Crystal  Space group  Functional  Result
Ag2CdGeSeTe3  Cm  MACE-MPA-0 (machine-learned potential)  conventional cell volume (Z = 2) 510.0 Å³
AgSrZn  P-62m  r²SCAN+D3(BJ)  conventional cell volume 215.8 Å³; number of atoms in the cell 9
Fe9Al2Ga  C2/c  MACE-MPA-0 (machine-learned potential)  conventional cell volume (Z = 4) 583.0 Å³
HgMoTe  Fmmm  r²SCAN+rVV10  conventional cell volume 1849 Å³; number of atoms in the cell 72
As2AuLiTe4  C2/m  r²SCAN+rVV10  conventional cell volume 420.8 Å³; number of atoms in the cell 16
SnCo3O4  P3m1  PET-OMat-S (machine-learned potential)  conventional cell volume (Z = 1) 109.9 Å³; volume per atom 13.73 Å³
Ag2HgGeTe2S2  C2  r²SCAN+rVV10  conventional cell volume (Z = 2) 429.6 Å³; volume per atom 26.85 Å³
zinc-blende FeN  F-43m  PET-OMat-S (machine-learned potential)  conventional cell volume 75.44 Å³; number of formula units Z 4